{"compound": "Al8Fe9Ca2", "space_group": "R-3m", "method": "DFT-r2SCAN", "heat of formation [eV per atom]": -0.19}
{"compound": "IrAuS2", "space_group": "R-3m", "method": "optB88-vdW", "heat of formation [eV per atom]": -0.46}